Simulation summary

At the PBEsol level, BeMg7Se8 (P3m1) shows a unit cell volume of 397.1 Å³, a number of atoms in the cell of 16 and a volume per atom of 24.82 Å³.

According to r2SCAN, Sr5SiO4Br6 (C2/c) has a cell volume (Z = 4) of 1540 Å³.

At the r2SCAN level, InScN2 (P4/mmm) shows a unit cell volume of 48.19 Å³ and a number of atoms in the cell of 4.

At the r2SCAN level, Nb3Ba2RbO10 (P1) shows a cell volume V (16 atoms) of 234.4 Å³.

According to PET-OMAD-S+D3(BJ) (machine-learned potential), GaInAl4Se6 (Cm) has a conventional cell volume of 571.7 Å³, a number of formula units Z of 2 and a volume per atom of 23.82 Å³.

At the r2SCAN level, NiPd4 (C2/m) shows a unit-cell volume of 142.8 Å³ and a number of atoms in the cell of 10.

At the LAK level, CsCl-type lithium auride shows a cell volume of 32.94 Å³ and a number of formula units Z of 1.

At the optB88-vdW level, TaWSe4 (C2/m) shows a volume of the conventional unit cell (24 atoms) of 530.9 Å³ and a volume per atom of 22.12 Å³.